With PBE+D3(BJ), we obtain for AlGaSe2Te (R3m) a conventional cell volume (hexagonal axes) of 341.6 Å³ and a number of formula units Z of 3.
Calculations on Zr2Nb2C3As (P6_3/mmc) with r²SCAN yield a conventional cell volume (16 atoms) of 218.6 Å³ and a volume per atom of 13.66 Å³.